Calculated properties

At the DFT-LDA level, YMnCoGe₂ (I-4m2) (remark: doubtful: it includes the strain energy of another functional's geometry) shows an E_form of -0.57 eV/atom. According to r²SCAN, Co2HfGa (P4/mmm) has a V_zz(Co) of -3.38 ×10²¹ V/m², a η_Q(Co) of 0.20, a magnitude of C_Q(Co) of 34.3 MHz, a highest NQR transition frequency for Co of 7.32 MHz, a V_zz(Hf) of -1.10 ×10²¹ V/m² and a η_Q(Hf) of 0.00. At the r²SCAN level, MgCdS₂ (I-42d) shows a static dielectric constant of 7.5. According to HSE, YMn₂AlO₂(BO₃)₂ (Pc) has a maximum absolute local magnetic moment on Mn (atomic-sphere integration) of 4.30 μB. According to r²SCAN, KCoUN₃ (P2₁/m) has a distance to the convex hull of 79 meV atom⁻¹, an atomisation energy per atom of 5.01 eV/atom, a density ρ of 6.18 g cm⁻³ and a formation energy E_f calculated with spin–orbit coupling (SOC) of -0.809 eV/atom. According to r²SCAN, RbLiPa₂S₅ (I4/mcm) has a Pa spin moment magnitude (with SOC) of 0.73 μB and a net spin moment with SOC of 1.86 μB per formula unit. According to r²SCAN, BiIrS (P2₁3) (calculated at 600 K) has a lattice thermal conductivity of 7.4 W/(m·K), an isotopically pure lattice thermal conductivity of 7.5 W/(m·K), a phonon thermal conductivity κ_ph in grains of size 100 nm of 4.5 W/(m·K), a lattice contribution to the thermal diffusivity of 3.6 mm²/s, an isochoric heat capacity Cv of 2.06 MJ/(m³ K) and a heat-capacity-weighted anharmonic linewidth-to-frequency ratio in percent of 0.78. At the r²SCAN level, ScHfC (Pmmn) shows an ε′(633 nm) of 0.04 and an imaginary permittivity ε″ at 633 nm of 11. According to HSE, the Bᵢ defect in melt-quenched amorphous hafnium-silicon-oxygen (16.7 at.% Hf, 16.7 at.% Si and 66.7 at.% O) (arithmetic mean over sites) (remark: this method failed its lab check; a learned potential made the glass) has a U_eff (q = +2) of -1.68 eV. According to HSE, SrNbNO₂ (Ima2) (external pressure of 10 GPa) has a mean atomic volume of 12.6 Å^3/atom. At the r²SCAN level, Ta5Si3 on Si(001), with segregated Hf shows an interfacial energy of 1.22 J/m^2. At the r2SCAN+rVV10 level, Cs₂LiYBi₂ (Ibam) shows a theoretical direct band gap of 1.22 eV and a theoretical band-gap energy (incl. SOC) of 1.03 eV. According to HSE06 with spin–orbit coupling, holes in ZnIr2Se4 (Fd-3m) has a S (600 K, doping 1e+18 cm⁻³) of 766 μV/K, a S (600 K, doping 1e+19 cm⁻³) of 568 μV/K, a S (600 K, doping 1e+20 cm⁻³) of 370 μV/K and a S (600 K, doping 1e+21 cm⁻³) of 176 μV/K. According to r2SCAN+rVV10, sodium yttrium bromide (Na₃YBr₆) (P2₁/c) has a distance to the convex hull of 7 meV atom⁻¹, an atomisation energy per atom of 3.59 eV/atom and a density ρ of 3.70 g cm⁻³. According to r²SCAN, BaY₂Ni₄Ga₂ (C2/m) has a L* of 78, a colour parameter a* of 0.00, a color parameter b* of 2 and a chroma C* of 2. At the r²SCAN level, orthorhombic Ba2SiO4 (Pnma) shows a magnetic moment of 0.00 μB/atom. At the r2SCAN+rVV10 with HSE06 band edges level, the B(C) defect in Sc₂CF₂ (P-3m1) shows a (0/+) charge transition level above the VBM of 0.53 eV, a (0/+) charge transition level below the CBM of 1.32 eV, a (−/0) charge transition level above the VBM of 1.09 eV and a (−/0) charge transition level below the CBM of 0.76 eV. At the r²SCAN level, Ta on InGaP2(001) shows an interfacial energy of 0.0694 J/m^2. According to r²SCAN, CuZnAl₂ (R-3m) has a ħω_p of 7.78 eV, a root-mean-square Fermi velocity of 10.9 ×10⁵ m/s, a λ × ρ_0 of 9.44 ×10⁻¹⁶ Ω m², a lowest Drude plasma frequency of 5.89 eV, a largest principal value of ω_p of 8.57 eV and a ρλ product along the best axis of 8.13 ×10⁻¹⁶ Ω m². At the HSE level, CuBiZrS₄ (Imma) shows an E_form of -0.95 eV/atom. According to DFT-LDA, FeGeN₂ (P6₃/mmc) has a mean atomic volume of 9.9 Å^3/atom. At the r2SCAN+rVV10 level, 6R-plumbous iodide (R-3m) (calculated at 300 K) shows an upper cut-off frequency enclosing 50% of the integrated spectral thermal conductivity κ(ω) for 100 nm grains of 25 cm-1 and an upper cut-off frequency enclosing 90% of the integrated spectral thermal conductivity κ(ω) for 100 nm grains of 89 cm-1. According to r²SCAN, the 99Ru Mössbauer spectrum of MnRu5Al6 (Immm) has a mean isomer shift δ with respect to metallic ruthenium of -0.41 mm/s. At the RPBE level, the (100) surface of Ga4AsP3 (P-43m) shows a RPBE adsorption energy of H of 0.34 eV. According to r²SCAN, magnesium metaborate (MgB₂O₄) (I-4) has a shear modulus of 101 GPa and an elastic modulus (E) of 255 GPa. At the r2SCAN+U level, NiAu2InO6 (C2/c) shows a distance to the convex hull of 59 meV atom⁻¹, a density ρ of 9.29 g cm⁻³ and a formation energy E_f calculated with spin–orbit coupling (SOC) of -0.830 eV/atom. According to HSE, Hf₃AlN (Cmcm) has a mean atomic volume of 16.7 Å^3/atom. At the PET-OMAD-S (machine-learned potential) level, YZrGe (P4/nmm) shows a Voigt–Reuss–Hill shear modulus of 40.79 GPa, a Hill-averaged Young's modulus of 104.5 GPa, a C11 of 110.3 GPa, a C12 of 78.87 GPa, a C13 of 45.27 GPa and a C33 of 158.3 GPa. According to PBEsol+D3, Mg₃HgTeSe₃ (R3m) has an E_form of -0.86 eV/atom. At the DD-RSH-CAM level, the Ag(Si) defect in beta-trisilicon tetranitride shows a (3−/2−) charge transition level above the VBM of 3.84 eV and a (3−/2−) charge transition level below the CBM of 3.08 eV. According to TM, SrZn₂Ag₃ (P6/mmm) (at the lattice parameters of SrMg₂Ag₃) has a N(E) within ~0.2 eV of E_F of 0.324 states/eV per atom. At the rVV10 level, lacunar spinel GaV₄Se₈ (F-43m) shows a spin contribution to the V magnetic moment of 1.17 μB.